First-principles data

Sc8Ir2CuAu3In2 (Pm) was studied in PBEsol, where its unit cell volume (Z = 1) equals 297.8 Å³.

Within r²SCAN, O<sub>7</sub>P<sub>2</sub>Si (Pa-3, cubic) is found to have a unit cell volume (Z = 4) of 449.6 Å³ and a volume per atom of 11.24 Å³.

MgO<sub>8</sub>Si<sub>2</sub>Sr<sub>3</sub> (C2/c, monoclinic) was studied in HSE06, where its unit cell volume equals 717.4 Å³, its number of formula units Z equals 4 and its volume per atom equals 12.81 Å³.

Within r²SCAN+rVV10, B<sub>2</sub>CaO<sub>6</sub>Zn<sub>2</sub> (P-3, trigonal) is found to have a unit cell volume of 128.7 Å³, a number of formula units Z of 1 and a volume per atom of 11.70 Å³.

Na2SnBr4 (Cmmm) was studied in r²SCAN+rVV10, where its unit cell volume (Z = 2) equals 417.8 Å³.

Within CHGNet 0.3.0 (machine-learned potential), CaCu5-type LaCo5 (P6/mmm) is found to have a unit cell volume (Z = 1) of 87.03 Å³.

Within PBEsol, BAlAsBi (P3m1) is found to have a unit cell volume of 80.57 Å³ and a number of formula units Z of 1.

Within r²SCAN+rVV10, Cl<sub>4</sub>H<sub>4</sub>MoN (C2, monoclinic) is found to have a unit cell volume of 632.8 Å³ and a number of atoms in the cell of 40.

BaCuSe<sub>3</sub>Y (P2<sub>1</sub>/m, monoclinic) was studied in mBEEF, where its unit cell volume equals 330.4 Å³ and its number of atoms in the cell equals 12.

Within PET-OMAD-S (machine-learned potential), Cd<sub>3</sub>In<sub>4</sub> (R-3m, rhombohedral) (remark: doubtful: it relaxed to a cell whose proportions differ from the given one's by over 8%) is found to have a unit cell volume (hexagonal axes) of 504.8 Å³, a number of formula units Z of 3 and a volume per atom of 24.04 Å³.

Within PET-OMat-S (machine-learned potential), Mg4SSeTe2 (Pm) is found to have a unit cell volume of 234.9 Å³ and a number of formula units Z of 1.

STl (Pnma, orthorhombic) was studied in r²SCAN+rVV10, where its unit cell volume equals 459.2 Å³ and its number of formula units Z equals 8.

Within r²SCAN, HgMgS<sub>2</sub> (P-4m2, tetragonal) is found to have a unit cell volume of 97.01 Å³ and a number of formula units Z of 1.

wurtzite InN (P6<sub>3</sub>mc, hexagonal) was studied in GFN1-xTB (tight binding), where its unit cell volume equals 69.66 Å³ and its number of formula units Z equals 2.

Within r²SCAN, Cu<sub>2</sub>LiY<sub>2</sub> (P4/mbm, tetragonal) is found to have a unit cell volume of 213.4 Å³, a number of formula units Z of 2 and a volume per atom of 21.34 Å³.

Within WC, stannite Cu<sub>2</sub>GeHgS<sub>4</sub> is found to have a unit cell volume (16 atoms) of 317.0 Å³.

Within r²SCAN+rVV10, CdCs<sub>4</sub>SrTe<sub>4</sub> (I222, orthorhombic) is found to have a unit cell volume of 957.8 Å³ and a number of formula units Z of 2.

Br<sub>8</sub>ScSr<sub>2</sub>Tl (P2/m, monoclinic) was studied in r²SCAN+rVV10, where its unit cell volume (Z = 1) equals 421.7 Å³.

Within PET-OMat-S (machine-learned potential), C<sub>3</sub>NbTa<sub>2</sub> (P-6, hexagonal) is found to have a unit cell volume of 73.94 Å³ and a number of formula units Z of 1.

Within r²SCAN, LiN<sub>2</sub>Nb (Pmma, orthorhombic) is found to have a unit cell volume of 92.72 Å³ and a number of formula units Z of 2.

Within HSE06, Rb3TaSe3Te (Cmc21) is found to have a unit cell volume (32 atoms) of 1251 Å³.

Bi<sub>15</sub>GaLa<sub>16</sub>O<sub>48</sub> (R3, rhombohedral) was studied in HSE06, where its unit cell volume (hexagonal axes, Z = 3) equals 4051 Å³ and its volume per atom equals 16.88 Å³.

Within PET-MAD-S 1.6 (machine-learned potential), Ti3W3Au2 (R32) is found to have a unit cell volume (hexagonal axes) of 386.5 Å³ and a number of formula units Z of 3.

Within r²SCAN, Li<sub>3</sub>Mg<sub>2</sub>N<sub>3</sub>Zn (I-4m2, tetragonal) is found to have a unit cell volume (Z = 2) of 179.1 Å³.